DFT results

crystal	space group	case	theory	remark	result
Bi4 Sc2 Sr3	#12	p-type carriers	HSE06 + SOC	-	Seebeck coefficient (1e+18 cm⁻³ doping, 600 K) 313 μV K⁻¹; Seebeck coefficient (1e+19 cm⁻³ doping, 600 K) 374 μV K⁻¹; Seebeck coefficient (1e+20 cm⁻³ doping, 600 K) 203 μV K⁻¹; Seebeck coefficient (1e+21 cm⁻³ doping, 600 K) 62 μV K⁻¹
In1 O4 Ru1	#109	(211) facet	r²SCAN	may be polar	surface energy per unit area 1.24 J m⁻²
PdPt3Ga4	R3	-	r²SCAN	-	Drude plasma frequency 3.38 eV; √⟨v_F²⟩ 5.62 ×10⁵ m/s; ρλ 25.0 ×10⁻¹⁶ Ω m²; smallest intraband plasma frequency 3.18 eV; maximum plasma frequency 3.47 eV; ρλ along the most favorable axis 23.9 ×10⁻¹⁶ Ω m²
Ta4FeZn	P4/mcc	-	r2SCAN + SOC	-	MAE density -7.89 MJ/m³; magnetocrystalline anisotropy energy -4.8 meV per magnetic atom
Br6 K2 Mn1 Tl1	#2	-	r2SCAN+U+rVV10	-	ΔHf -1.36 eV atom⁻¹
Co4 Pt3	#139	-	EAM (force field)	without LO-TO splitting	highest optical phonon frequency at Γ 277 1/cm
In1 Si1 Te3	#162	Te vacancy, at the defect's most favorable μ limit	r2SCAN+rVV10 with HSE06 band edges	-	formation energy (charge +2, Fermi level at VBM) 0.93 eV; formation energy (charge +1, Fermi level at VBM) 1.18 eV; formation energy (charge 0, Fermi level at VBM) 1.45 eV; formation energy (charge -2, Fermi level at VBM) 4.08 eV
Br6 Ca1 K2 Pb1	#146	-	LC-ωPBE+SOC	-	bulk modulus B 20 GPa
F11 Nb2 Ra1	#72	-	r²SCAN	-	calculated band gap 0.00 eV
In4B2P3As3	P3m1	-	r²SCAN	-	Hill-averaged shear modulus GH 28.73 GPa; VRH Young's modulus 76.04 GPa; elastic modulus C11 95.72 GPa; elastic modulus C12 58.33 GPa; elastic modulus C13 43.01 GPa; elastic modulus C33 179.8 GPa
stannite Cu₂CdSnTe₄	-	-	HSE06+D3	-	ΔHf -0.25 eV atom⁻¹
ordered Mg₀.₅Cd₀.₅Se	#33	-	HSE	-	calculated direct gap Eg^dir 2.59 eV; calculated band gap including spin-orbit coupling 2.46 eV
C4 Ta1 V2 W1	#25	-	PET-OMAD-S (machine-learned potential)	-	Hill-averaged shear modulus GH 168.4 GPa; VRH Young's modulus 426.0 GPa; ν (Hill average) 0.265; vL (polycrystal) 6.934 km s⁻¹; polycrystalline shear wave velocity 3.920 km s⁻¹; Debye temperature from elastic constants 607.6 K
Au9 Cs1 Ga16	#123	-	r2SCAN+rVV10	-	shear modulus of elasticity 15 GPa; Young's modulus of elasticity 40 GPa
ordered Hg₀.₂₅Cd₀.₇₅Se	#215	Se-on-Hg antisite	r2SCAN+rVV10 with HSE06 band edges	-	zero-phonon line energy E_ZPL for capture of an electron by the defect with charge +1 0.68 eV; relaxation energy for electron capture in charge state +1 0.54 eV; mean phonon energy ħω for electron capture at q = +1 18 meV; classical barrier for electron capture by multiphonon emission at a center of charge +1 0.01 eV
Ca2 Ir1 Sn8	#123	-	r²SCAN	-	width of the hyperbolic frequency range 0.00 eV; avg. Im ε_inter for λ from 800 to 2500 nm 75
Al1 O9 V3	#15	substitutional Si impurity at the vanadium site, 4e site (0, 0.49, 0.25)	r2SCAN with HSE06 band edges	further charges may be stable	zero-phonon line energy E_ZPL for capture of an electron by the defect with charge 0 2.12 eV; relaxation energy for electron capture in charge state 0 0.78 eV; mean phonon energy ħω for electron capture at q = 0 77 meV; lower limit of the Huang-Rhys parameter for electron capture at q = 0 10.2; classical barrier for electron capture by multiphonon emission at a center of charge 0 0.57 eV; free-to-bound emission peak (radiative electron capture, initial q = 0) 1.34 eV
TaNb2Ru5B2	P4/mbm	-	r²SCAN	-	partial DOS of Ta 5d states at EF per eV and Ta atom 0.073; partial DOS of Nb 4d states at EF per eV and Nb atom 0.43; partial DOS of Ru 4d states at EF per eV and Ru atom 0.16; partial DOS of B 2p states at EF per eV and B atom 0.038
In1 Li1 Mg1 O3	#44	(010) facet, t_film = 8.6 Å	SCAN	-	E_vac − E_CBM 2.83 eV
Ag1 In1 Zn2	#8	-	r²SCAN	-	unscreened intraband plasma energy 8.51 eV; smallest principal Drude plasma energy ħω_p 6.74 eV; lowest plasmon frequency 10.56 eV; plasmonic FOM (−Re ε/Im ε) at 633 nm 0.97; solar absorptance of an opaque sample 19 %; T_lum (film thickness 10 nm) 16 %
Au2 Ca1 Ga2 Zn1	#164	-	r²SCAN	-	interband contribution to ε2 at 0.5 eV 29; interband contribution to ε2 at 0.75 eV 26; interband contribution to ε2 at 1 eV 25; interband contribution to ε2 at 1.25 eV 20; interband contribution to ε2 at 1.5 eV 16; interband contribution to ε2 at 2 eV 23
Pb2 Sr1 Te3	#164	-	GGA-PBEsol	doubtful	orientationally averaged electronic relative permittivity εr,∞ 13.88; mean long-wavelength refractive index 3.726
Bi1 N1 O5 Sr1	#8	-	r²SCAN	-	elastic stiffness C11 116 GPa; elastic stiffness C12 26.4 GPa; elastic stiffness C13 23.0 GPa; elastic stiffness C22 62.2 GPa; elastic stiffness C23 33.5 GPa; elastic stiffness C33 99.6 GPa
Cr1 Cs2 H6 Li1	#164	magnetic ordering: ferromagnetic	SOGGA	-	net magnetic moment μ 0.30 Bohr magnetons per atom
Ga1 Sb1 Ti4	#124	-	r²SCAN	-	calculated band gap including spin-orbit coupling 0.00 eV
Ag5 Mg6 Ni1	#71	-	r²SCAN	-	mean Bader atomic volume of magnesium 6.1 Å^3; mean Bader atomic volume of nickel 26.9 Å^3; mean Bader atomic volume of silver 28.8 Å^3
In1 Pt1 U1	#189	-	r²SCAN	-	bulk modulus B 111 GPa
Nb2Pt9Zn	P4/mmm	-	r²SCAN	-	closest Nb–Pt contact distance 2.71 angstrom; distance between nearest platinum atoms 2.78 angstrom; closest Pt–Zn contact distance 2.80 angstrom
Hf1 N6 Sc5	#12	(010) facet, t_film = 14.2 Å	GGA-PBEsol	-	surface energy per unit area 2.86 J m⁻²
H1 Si1 Th1	#63	-	r²SCAN	-	ρλ along the worst axis 18.8 ×10⁻¹⁶ Ω m²
magnesium oxide (MgO)	#225	Au interstitial defect, at the defect's most favorable μ limit	r2SCAN with HSE06 band edges	further charges may be stable	midgap formation energy 10.67 eV
Ba5(PO4)3F	P63/m	-	r²SCAN	-	energy above the convex hull 0.0 meV per atom; energy of cohesion 5.86 eV atom⁻¹; ρ 4.72 g/cm³